Calculated properties

| crystal | space group | functional | remark | result |
|---|---|---|---|---|
| Bi2 In3 | C2/m, #12 | PET-OMat-S (machine-learned potential) | - | unit cell volume 339.0 Å³; number of atoms in the cell 10 |
| Y3ScS8 | P1 | r²SCAN | - | unit cell volume (Z = 1) 265.9 Å³ |
| NaLaNi4Si2 | P-6m2 | PET-OMat-S (machine-learned potential) | - | unit cell volume (Z = 1) 139.3 Å³ |
| Co1 Mo4 Ni2 Pt1 | P4/mmm, #123 | PBEsol | - | unit cell volume 106.1 Å³; number of atoms in the cell 8; volume per atom 13.26 Å³ |
| GaAl3P3As | Pm | GFN1-xTB (tight binding) | - | unit cell volume 173.6 Å³; number of formula units Z 1 |
| Au1 Te2 Y1 | R$\bar{3}$m, #166 | r²SCAN | - | unit cell volume (hexagonal axes, 12 atoms) 447.8 Å³; volume per atom 37.31 Å³ |
| K4 Se4 Th1 | C2/m, #12 | HSE06 | - | unit cell volume (Z = 2) 673.5 Å³; volume per atom 37.42 Å³ |
| Hf4Al3 | P6/mmm | PBEsol | - | unit cell volume (7 atoms) 130.8 Å³ |
| HoNiC2 | Amm2 | r²SCAN | - | unit cell volume (8 atoms) 94.88 Å³; volume per atom 11.86 Å³ |
| B4 Os1 Yb1 | Pbam, #55 | r²SCAN | - | unit cell volume 239.3 Å³; number of atoms in the cell 24 |
| Ag2 Pt1 Y1 | I4/mmm, #139 | PBEsol | - | unit cell volume (8 atoms) 145.8 Å³; volume per atom 18.23 Å³ |
| Y4Mn5ZrO15 | P1 | r2SCAN+U | - | unit cell volume (50 atoms) 620.5 Å³ |
| Co1 Ge2 Mg1 O6 | C2/c, #15 | r2SCAN+U | - | unit cell volume 439.2 Å³; number of formula units Z 4; volume per atom 10.98 Å³ |
| As1 Cr1 Ti1 | P$\bar{6}$2m, #189 | PBEsol | - | unit cell volume (9 atoms) 122.5 Å³ |
| Mo1 Rh1 V6 | Cmmm, #65 | LDA | - | unit cell volume (Z = 2) 206.1 Å³; volume per atom 12.88 Å³ |
| Ti1 W3 | Ama2, #40 | PBE+SOC | - | unit cell volume 259.1 Å³; number of atoms in the cell 16 |
| C11b NbSi2 | I4/mmm | PET-OMat-S (machine-learned potential) | - | unit cell volume 89.28 Å³; number of atoms in the cell 6 |
| Ga1 N5 Sc2 Y2 | I4/mmm, #139 | PET-MAD-S 1.6 (machine-learned potential) | - | unit cell volume (20 atoms) 251.3 Å³ |
| Al3 B8 Ga1 | Fmmm, #69 | PBEsol | - | unit cell volume 416.6 Å³; number of formula units Z 4 |
| Sc4Co2Cu | R-3m | GAM | doubtful: it relaxed to a cell whose proportions differ from the given one's by over 8% | unit cell volume (hexagonal axes, Z = 3) 376.6 Å³; volume per atom 17.93 Å³ |
| Rb1 Sb1 Zn1 | P$\bar{6}$m2, #187 | PET-MAD-S 1.6 (machine-learned potential) | - | unit cell volume 100.3 Å³; number of formula units Z 1; volume per atom 33.42 Å³ |
| Au1 Bi1 O6 Sn2 | Pmm2, #25 | PBEsol | - | unit cell volume (Z = 1) 138.5 Å³ |
| Ni2 S1 Te1 | P$\bar{4}$m2, #115 | r2SCAN-L | - | unit cell volume 75.18 Å³; number of formula units Z 1; volume per atom 18.80 Å³ |
| Ge1 Si2 Sn1 | Cc, #9 | MS-PBEl | - | unit cell volume 385.8 Å³; number of atoms in the cell 16 |